r2SCAN predicts that Ga₈AgY₂ (P4/mmm, No. 123) (remark: metallic, and in good metals electrons carry most of the heat) has a K/G of 2.19, a longitudinal wave velocity of 4.21 km s⁻¹, a vt of 2.25 km s⁻¹, an average elastic wave velocity vm of 2.51 km s⁻¹, a θD of 279 K and a minimal lattice thermal conductivity (k_min) of 0.67 W/(m·K).